Compound	Symmetry	System	Functional	Remark	Result
NaAc4AuO8	Cmmm	-	HSE06	-	calculated Eg^dir 3.46 eV; calculated electronic band gap Eg with SOC included 3.36 eV; calculated spin-orbit-corrected direct band-gap energy 3.38 eV
NaZnPO4	P21/c	chlorine at the oxygen position (Cl_O), Wyckoff site 4e at 0.31, 0.64, 0.09, growth conditions giving the lowest defect formation energy	r²SCAN with HSE06 band edges	-	energy of defect formation with the Fermi level at the gap centre 1.40 eV
InAtBr	Cm	-	r²SCAN+rVV10	-	ΔE(VB1–VB2) 0.32 eV
SnSe	P21/m	-	LDA	doubtful	highest Γ-point phonon frequency of the simulation cell 168.9 cm⁻¹